Simulation summary

[PET-OMAD-S (machine-learned potential)] Zn2GaMg (P-1, no. 2) (remark: doubtful): unit cell volume (4 atoms) = 65.38 Å³
[DFT-HSE06] CuGaSi2O6 (R32, no. 155): volume of the conventional unit cell (hexagonal axes) = 250.5 Å³, number of atoms in the cell = 30
[DFT-r2SCAN] Ta2Pt2SiGe (Pm, no. 6): cell volume V = 94.80 Å³, number of formula units Z = 1
[TM] VRhSb (F-43m, no. 216): unit-cell volume = 217.7 Å³, number of formula units Z = 4, volume per atom = 18.15 Å³
[PET-OMat-S+D3(BJ) (machine-learned potential)] CuAlCOCl4 (P-1, no. 2): volume of the unit cell (16 atoms) = 367.4 Å³
[DFT-r2SCAN] LaNi4Ge (Cmmm, no. 65): cell volume V = 174.5 Å³, number of formula units Z = 2, volume per atom = 14.54 Å³
[SCAN+rVV10] K4CdP2 (R-3m, no. 166): unit-cell volume (hexagonal axes) = 739.3 Å³, number of formula units Z = 3
[r²SCAN+U] Sr2YCoO5 (P1, no. 1): volume of the conventional unit cell (Z = 6) = 711.2 Å³
[GAM] Co6ZnGaSn4 (P6/mmm, no. 191) (remark: doubtful): unit-cell volume = 203.5 Å³, number of atoms in the cell = 12
[PBEsol+D3] MgHgGe2P4 (I-4, no. 82): unit cell volume = 345.6 Å³, number of formula units Z = 2, volume per atom = 21.60 Å³
[DFT-r2SCAN] Sc4Mg3Cu (P4/mmm): cell volume = 175.0 Å³, number of atoms in the cell = 8
[rVV10] CuIn2SnBi (P3m1): unit cell volume = 136.8 Å³, number of atoms in the cell = 5, volume per atom = 27.36 Å³
[DFT-r2SCAN] LiSb3O4Br2 (Amm2, no. 38): cell volume = 353.0 Å³, number of formula units Z = 2
[DFT-HSE06] CoCuO4 (I4_1md, no. 109): conventional cell volume (Z = 4) = 212.5 Å³
[SevenNet-l3i5 (machine-learned potential)] VFe2Al (Fm-3m): unit cell volume = 185.9 Å³, number of atoms in the cell = 16
[DFT-r2SCAN] PdAg15H2 (I4/mmm, no. 139): volume of the conventional unit cell (Z = 2) = 561.6 Å³, volume per atom = 15.60 Å³
[MACE-MPA-0 (machine-learned potential)] VW2Cr3 (P4/mmm, no. 123): volume of the unit cell = 81.14 Å³, number of formula units Z = 1
[r²SCAN+rVV10] AgIn4GaSe8 (P-42m, no. 111): unit cell volume = 387.2 Å³, number of atoms in the cell = 14, volume per atom = 27.66 Å³
[DFT-r2SCAN] NaCu9Ge4 (I4/mcm, no. 140): volume of the unit cell (Z = 4) = 791.8 Å³
[OFR2] AlTe (Fm-3m): unit-cell volume = 194.6 Å³, number of formula units Z = 4
[revPBE] rock-salt HfN (Fm-3m): unit-cell volume (8 atoms) = 94.73 Å³, volume per atom = 11.84 Å³
[WC] wurtzstannite CZTS: unit cell volume = 313.6 Å³, number of atoms in the cell = 16
[r²SCAN+rVV10] BaAuSn3 (I4mm, no. 107): unit cell volume (10 atoms) = 280.9 Å³
[r²SCAN+SOC] MnP-type PdGe (Pnma): cell volume = 129.0 Å³, number of formula units Z = 4